Simulation summary

* SrZnSi in Pnma, No. 62: DFT (PBEsol) density of states within about 0.4 eV of the Fermi energy 0.222 states/eV per atom
* MgZrCo4 in F-43m, No. 216, tin-for-magnesium substitution, 1 out of 4: HSE06 hybrid DFT density of states within about 0.4 eV of the Fermi energy 0.373 states/eV per atom, DOS spin polarization near EF -0.28 %, net μ_spin per cell 25.9 μB, maximum site-projected spin moment 1.963 μB
* Cr2Co3Ir3 in Fmmm, No. 69: PBEsol+SOC (remark: doubtful) density of states within about 0.4 eV of the Fermi energy 1.108 states/eV per atom, maximum site-projected spin moment 1.896 μB, magnitude of the largest atomic orbital magnetic moment 0.076 μB
* Co5Al6 in Immm, No. 71, +0.8% uniaxial deformation along [100]: DFT-LDA density of states within about 0.4 eV of the Fermi energy 0.474 states/eV per atom
* MnAu6CdAg in Cm, No. 8: DFT-LDA density of states within about 0.4 eV of the Fermi energy 0.311 states/eV per atom, DOS spin polarization near EF -12.70 %, maximum site-projected spin moment 4.024 μB
* fcc elemental ruthenium: DFT (PBEsol) density of states within about 0.4 eV of the Fermi energy 1.069 states/eV per atom, Hill shear modulus 205.2 GPa, Young's modulus (Voigt–Reuss–Hill average) 513.4 GPa, elastic tensor component C11 521.0 GPa, elastic tensor component C12 255.3 GPa, elastic tensor component C44 274.5 GPa; vs measured: Ru (P63/mmc): shear modulus 172.6 GPa, Young's modulus 414 GPa (static)
* Zr3AlN in Cmcm, No. 63: N12 density of states within about 0.4 eV of the Fermi energy 0.588 states/eV per atom
* Ti3Sn in Pm-3m, No. 221, lead-for-titanium substitution, 1 out of 24: HSE06 hybrid DFT density of states within about 0.4 eV of the Fermi energy 0.871 states/eV per atom
* Hf2ZrAu3Ag3Zn3 in Imm2: DFT (PBEsol) density of states within about 0.4 eV of the Fermi energy 0.387 states/eV per atom, highest zone-center phonon frequency of the computed cell 190.7 1/cm, mixing energy relative to HfAuAgZn and ZrAuAgZn in the F-43m structure -0.423 meV per atom
* Ba3PtPd4Au4 in C2/m, No. 12, 1/1 SL: MS1 density of states within about 0.4 eV of the Fermi energy 0.329 states/eV per atom
* Nb3W3Mo in Cm, neutral Mo-on-Nb antisite (site 2 of 3), 28-atom cell: r2SCAN meta-GGA density of states within about 0.4 eV of the Fermi energy 0.559 states/eV per atom
* lead diselenide in Fd-3m, No. 227: DFT-LDA density of states within about 0.4 eV of the Fermi energy 0.780 states/eV per atom